First-principles data

With r²SCAN+rVV10, we obtain for orthorhombic Ba$_2$GeSnTe$_5$ (Cmc2$_1$, #36) a Bader volume averaged over Ba sites of 28.3 Å^3, a Bader volume averaged over Sn sites of 25.0 Å^3, a Bader volume averaged over Ge sites of 21.0 Å^3 and a Bader volume averaged over Te sites of 43.6 Å^3. With r²SCAN with HSE06's shift, we obtain for amorphous La46Nb40Al14 oxide (remark: a learned potential made the glass) a calculated Tauc gap of 4.553 eV and a refractive index (633 nm) of 2.045. Calculations on Br at the Se position in tetragonal Ag$_2$AlBSe$_4$ (I-4, #82) (1/16 substitution) with PBEsol yield a total magnetization of the cell of 0.926 μ_B and a highest spin moment of any atom of 0.192 μ_B. Calculations on Zr7Co3 (P63mc) with r²SCAN yield an absorption cross section per unit volume of a small sphere in water from 400 to 700 nm of 13 μm²/μm³ and an absorption cross section per unit volume of a small sphere in water from 700 to 1350 nm of 4.3 μm²/μm³. With DD-RSH-CAM, we obtain for La at the Hg position in orthorhombic HgS$_2$Zn (Pmn2$_1$, #31) a transition level ε(1+/0) measured from the VBM of 1.88 eV and a transition level ε(1+/0) measured down from the CBM of 0.01 eV. Calculations on the (10-11) surface plane of AlB2-type B$_2$Zr with r²SCAN yield a meta-GGA (r2SCAN) adsorption energy for *O of -2.539 eV. With r²SCAN+rVV10, we obtain for hexagonal AlTe (P6$_3$/mmc, #194) a m$_e$* (∥ ab) of 0.40 m_e and an electron mass parallel to the c-axis of 0.56 m_e. Calculations on orthorhombic Cu$_2$GeMnS$_4$ with r²SCAN and PBEsol+U yield a largest ω$_{LO}$ among the polar modes of 391 cm^-1. With PBEsol, we obtain for tetragonal Si$_{10}$TaTi$_2$V$_2$ (I4/mmm, #139) a mean density of states in a window of roughly ±0.4 eV centred on E$_F$ of 0.516 states/eV per atom. With r²SCAN, we obtain for rhombohedral N$_2$TiZr (R-3m, #166) a superconducting energy gap of 2.1 meV, a relative spread of the superconducting gap of 39 %, a London length λ$_L$ of 36 nm, a coherence length ξ of 43 nm, an electronic specific heat coefficient γ including electron-phonon enhancement of 6.6 mJ/(K² mol of formula units) and a spin-summed density of states at the Fermi energy of 0.39 per eV per atom. Calculations on rhombohedral La$_4$P$_3$ (R-3m, #166) with r²SCAN+rVV10 yield a shortest La–P bond length of 2.91 Å. Calculations on cubic CrMn (Pm-3m, #221) with r²SCAN+SOC yield a spin magnetization of 0.31 T. With r²SCAN, we obtain for tetragonal BeP$_2$Zn$_2$ (I4$_1$/amd, #141) a bulk modulus B of 86 GPa. With HSE06, we obtain for monoclinic Rh$_3$Si$_5$ (P2$_1$/c, #14) a calculated band-gap energy of 0.9 eV. With r²SCAN, we obtain for tetragonal Cr$_4$Mn$_5$ (I4/mmm, #139) a Cr-3d N(E$_F$) per eV per Cr atom of 0.39 and a Mn-3d N(E$_F$) per eV per Mn atom of 0.59. With r²SCAN, we obtain for dolomite-type B$_2$BaO$_6$Ti a magnetization M of 0.0 μB/atom.